Computed values

Q: What does r²SCAN give for CaGeN3NaSr (space group No. 15)?
A: The unit-cell volume is 841.1 Å³, the number of formula units Z is 8 and the volume per atom is 15.02 Å³.

Q: What does MACE-MPA-0 (machine-learned potential) give for RhNiMgIn (space group Pmmm)?
A: The unit-cell volume is 62.25 Å³ and the number of formula units Z is 1.

Task: estimate the PET-OMat-S (machine-learned potential) result for Co3Ni2Pt2 (space group No. 139).
Answer: unit-cell volume 173.0 Å³ and number of atoms in the cell 14

Task: estimate the optB88-vdW result for AsRuZn (space group No. 189).
Answer: unit-cell volume 138.8 Å³ and number of atoms in the cell 9